DFT results

NaGa(NH2)4 (P21/c)
functional: r2SCAN+rVV10
elastic stiffness C44: 4.5 GPa
elastic stiffness C55: 5.8 GPa
elastic stiffness C66: 3.1 GPa
elastic stiffness C15: 0.6 GPa
elastic stiffness C25: -1.5 GPa
elastic stiffness C35: 7.0 GPa

Ba3B2S6 (C2/c)
functional: r2SCAN+rVV10
elastic stiffness C44: 19.2 GPa
elastic stiffness C55: 22.0 GPa
elastic stiffness C66: 22.0 GPa
elastic stiffness C15: 3.1 GPa
elastic stiffness C25: -3.4 GPa
elastic stiffness C35: 1.0 GPa

Rb3TaS4 (Pnma)
functional: r2SCAN+rVV10
elastic stiffness C11: 38.0 GPa
elastic stiffness C12: 16.1 GPa
elastic stiffness C13: 11.3 GPa
elastic stiffness C22: 27.6 GPa
elastic stiffness C23: 14.4 GPa
elastic stiffness C33: 32.8 GPa

BaNb(BO3)2 (R-3)
functional: r²SCAN
elastic stiffness C15: -12.1 GPa

VMoAu (C2/m)
functional: r²SCAN
elastic stiffness C46: -4.7 GPa

SrYMnSe4 (P21/m)
functional: r2SCAN+rVV10
elastic stiffness C46: -6.7 GPa

C5H10 (P21/c)
functional: r2SCAN+rVV10
elastic stiffness C46: -1.2 GPa

V5Cr (Cmmm)
functional: r²SCAN
elastic stiffness C44: 20.1 GPa
elastic stiffness C55: 76.6 GPa
elastic stiffness C66: 15.7 GPa

AgTe2S (Cm)
functional: r2SCAN+rVV10
elastic stiffness C46: 1.0 GPa

Na4Cd2Si3O10 (C2/c)
functional: r²SCAN
elastic stiffness C46: 2.3 GPa

BaV2SiO8 (C2/m)
functional: r²SCAN
elastic stiffness C46: -4.7 GPa

BaTiO3 (P63/mmc)
functional: r²SCAN
elastic stiffness C11: 234 GPa
elastic stiffness C12: 81.0 GPa
elastic stiffness C13: 65.9 GPa
elastic stiffness C33: 313 GPa
elastic stiffness C44: 53.8 GPa

Ca4In3Ge (P4/mmm)
functional: r²SCAN
elastic stiffness C11: 50.9 GPa
elastic stiffness C12: 33.1 GPa
elastic stiffness C13: 36.1 GPa
elastic stiffness C33: 46.3 GPa
elastic stiffness C44: 37.7 GPa
elastic stiffness C66: 37.8 GPa

FePd6Cu (P4/mmm)
functional: r²SCAN
elastic stiffness C11: 222 GPa
elastic stiffness C12: 160 GPa
elastic stiffness C13: 160 GPa
elastic stiffness C33: 223 GPa
elastic stiffness C44: 88.1 GPa
elastic stiffness C66: 87.3 GPa

AuRu(SO4)2 (P-1)
functional: r²SCAN
elastic stiffness C11: 99.4 GPa
elastic stiffness C12: 39.6 GPa
elastic stiffness C13: 41.0 GPa
elastic stiffness C22: 101 GPa
elastic stiffness C23: 23.8 GPa
elastic stiffness C33: 62.9 GPa

Cs3TaS4 (Pnma)
functional: r2SCAN+rVV10
elastic stiffness C44: 5.7 GPa
elastic stiffness C55: 7.4 GPa
elastic stiffness C66: 5.8 GPa

MnS2O6F2 (P-3)
functional: r2SCAN+U+rVV10
elastic stiffness C15: -0.3 GPa

BaBOF3 (P21/c)
functional: r²SCAN
elastic stiffness C44: 48.7 GPa
elastic stiffness C55: 28.5 GPa
elastic stiffness C66: 38.1 GPa
elastic stiffness C15: -2.8 GPa
elastic stiffness C25: -1.3 GPa
elastic stiffness C35: -9.9 GPa

MnPd5Zn4 (P4/mmm)
functional: r²SCAN
elastic stiffness C11: 249 GPa
elastic stiffness C12: 89.0 GPa
elastic stiffness C13: 134 GPa
elastic stiffness C33: 198 GPa
elastic stiffness C44: 89.0 GPa
elastic stiffness C66: 56.4 GPa

Ca4AlP (P2/c)
functional: r²SCAN
elastic stiffness C11: 54.5 GPa
elastic stiffness C12: 14.7 GPa
elastic stiffness C13: 18.2 GPa
elastic stiffness C22: 45.6 GPa
elastic stiffness C23: 13.7 GPa
elastic stiffness C33: 58.3 GPa

Ta2O5 (Cm)
functional: r²SCAN
elastic stiffness C46: 6.6 GPa

La8PtGa2 (C2/m)
functional: r²SCAN
elastic stiffness C11: 48.0 GPa
elastic stiffness C12: 33.8 GPa
elastic stiffness C13: 26.9 GPa
elastic stiffness C22: 69.2 GPa
elastic stiffness C23: 40.5 GPa
elastic stiffness C33: 58.2 GPa

Fe3B7O13F (R3c)
functional: r2SCAN+U
elastic stiffness C11: 282 GPa
elastic stiffness C12: 124 GPa
elastic stiffness C13: 81.1 GPa
elastic stiffness C33: 222 GPa
elastic stiffness C44: 84.0 GPa
elastic stiffness C14: -18.7 GPa

SrPbGeO4 (P212121)
functional: r²SCAN
elastic stiffness C44: 38.7 GPa
elastic stiffness C55: 44.1 GPa
elastic stiffness C66: 29.9 GPa